Crystal & Symmetry & Case & Functional & Result \\
\hline
PtS0.52Te1.48 & P-3m1 & randomly substituted solid solution & r2SCAN+rVV10 & mean nearest neighbour distances (Pt–Te) 2.68 Å; mean nearest neighbour distances (Pt–S) 2.47 Å \\
Ti0.367Hf0.633S3 & P21/m & randomly substituted solid solution & r2SCAN+rVV10 & mean nearest neighbour distances (Hf–S) 2.61 Å; mean nearest neighbour distances (Ti–S) 2.54 Å \\
Mn0.25Zn0.75Pd & P4/mmm & random alloy & r2SCAN & mean nearest neighbour distances (Mn–Mn) 2.83 Å; mean nearest neighbour distances (Mn–Zn) 2.89 Å; mean nearest neighbour distances (Mn–Pd) 2.68 Å; mean nearest neighbour distances (Zn–Zn) 2.90 Å; mean nearest neighbour distances (Zn–Pd) 2.65 Å \\
LaTi0.5Cr1.5Al20 & Fd-3m & randomly substituted solid solution & r2SCAN & mean nearest neighbour distances (Ti–Al) 2.70 Å; mean nearest neighbour distances (Cr–Al) 2.66 Å \\
InAs0.378P0.622 & F-43m & randomly substituted solid solution & r2SCAN+rVV10 & mean nearest neighbour distances (In–P) 2.56 Å; mean nearest neighbour distances (In–As) 2.62 Å \\